Calculations on ZnRhSr [P-6m2] with PBEsol yield an average volume per atom of 22.3 Å3/atom.